First-principles data

r2SCAN gives CoV3S6 (#182) a formation energy relative to the convex hull of 47 meV/atom, a cohesive energy (E_coh) of 4.66 eV/atom, a N(EF) of 0.44 per eV per atom, a band value of the electronic specific heat coefficient of 10.3 mJ/(mol K²) and a ρ of 4.28 g/cc. r2SCAN gives WFe2Ni9 (#123) a formation energy relative to the convex hull of 43 meV/atom, a cohesive energy (E_coh) of 5.00 eV/atom, a N(EF) of 0.50 per eV per atom, a band value of the electronic specific heat coefficient of 14.2 mJ/(mol K²), a ρ of 10.24 g/cc and a SOC-corrected formation energy of -0.065 eV/atom. r2SCAN gives PdZnAl (#107) a formation energy relative to the convex hull of 68 meV/atom, a cohesive energy (E_coh) of 3.61 eV/atom, a N(EF) of 0.27 per eV per atom, a band value of the electronic specific heat coefficient of 1.92 mJ/(mol K²) and a ρ of 7.75 g/cc. r2SCAN gives Sr2Au4Zn3In (#115) a formation energy relative to the convex hull of 12 meV/atom, a cohesive energy (E_coh) of 2.98 eV/atom, a N(EF) of 0.40 per eV per atom, a band value of the electronic specific heat coefficient of 9.4 mJ/(mol K²), a ρ of 9.54 g/cc and a SOC-corrected formation energy of -0.577 eV/atom. r2SCAN+U gives TlCa3Fe2O8 (#25) a formation energy relative to the convex hull of 42 meV/atom, a N(EF) of 0.10 per eV per atom, a band value of the electronic specific heat coefficient of 3.2 mJ/(mol K²), a ρ of 5.45 g/cc and a SOC-corrected formation energy of -2.170 eV/atom. r2SCAN predicts that Ca3Co2Ga9 (#71) has a formation energy relative to the convex hull of 66 meV/atom, a cohesive energy (E_coh) of 3.34 eV/atom, a N(EF) of 0.34 per eV per atom, a band value of the electronic specific heat coefficient of 11.1 mJ/(mol K²) and a ρ of 5.78 g/cc. r2SCAN gives SrAg2Ga2 (#129) a formation energy relative to the convex hull of 52 meV/atom, a cohesive energy (E_coh) of 2.95 eV/atom, a N(EF) of 0.46 per eV per atom, a band value of the electronic specific heat coefficient of 5.45 mJ/(mol K²) and a ρ of 6.73 g/cc. r2SCAN predicts that Mg3Pd4Bi (#166) has a formation energy relative to the convex hull of 29 meV/atom, a cohesive energy (E_coh) of 3.56 eV/atom, a N(EF) of 0.28 per eV per atom, a band value of the electronic specific heat coefficient of 5.36 mJ/(mol K²), a ρ of 8.62 g/cc and a SOC-corrected formation energy of -0.557 eV/atom. r2SCAN predicts that FeNi3 (P4/mmm) has a formation energy relative to the convex hull of 86 meV/atom, a cohesive energy (E_coh) of 4.70 eV/atom, a N(EF) of 1.15 per eV per atom, a band value of the electronic specific heat coefficient of 10.88 mJ/(mol K²) and a ρ of 8.88 g/cc. r2SCAN predicts that MgCuIn3 (#14) has a formation energy relative to the convex hull of 62 meV/atom, a cohesive energy (E_coh) of 2.60 eV/atom, a N(EF) of 0.30 per eV per atom, a band value of the electronic specific heat coefficient of 3.55 mJ/(mol K²) and a ρ of 6.85 g/cc. r2SCAN predicts that CrAu7 (#225) has a formation energy relative to the convex hull of 29 meV/atom, a cohesive energy (E_coh) of 3.45 eV/atom, a N(EF) of 0.25 per eV per atom, a band value of the electronic specific heat coefficient of 4.72 mJ/(mol K²), a ρ of 17.14 g/cc and a SOC-corrected formation energy of -0.028 eV/atom. r2SCAN gives FeRh5Pt4 (#123) a formation energy relative to the convex hull of 76 meV/atom, a cohesive energy (E_coh) of 5.51 eV/atom, a N(EF) of 1.47 per eV per atom, a band value of the electronic specific heat coefficient of 34.6 mJ/(mol K²), a ρ of 15.77 g/cc and a SOC-corrected formation energy of -0.061 eV/atom.